| Crystal | Space group | Theory | Remark | Result |
|---|---|---|---|---|
| Ni3HgCs4F12 | Cmmm, No. 65 | r2SCAN | another spin order may be lower | net magnetic moment per formula unit 2.0 μB |
| CdSi12O24 | Cm, No. 8 | r2SCAN | - | total spin moment per formula unit 0.00 μB |
| Cd3MnTe4 | P-43m, No. 215 | r2SCAN | not the ground state | magnetic moment 5.00 μB per formula unit |
| L21 AlNbCo2 | - | r2SCAN | - | net moment 2.0 μB/formula unit |
| Sc6RuOsAl | Immm | r2SCAN | - | net magnetic moment 0.00 μB per formula unit |
| MoCa2O4 | Pbca, No. 61 | r2SCAN+U | - | magnetic moment per formula unit 0.00 μB |
| CsInI2 | P21/m | r2SCAN+rVV10 | - | magnetic moment 0.00 μB per formula unit |
| Co4Ru3Ni | C222, No. 21 | HSE06 | another spin order may be lower | total spin moment per formula unit 12.60 μB |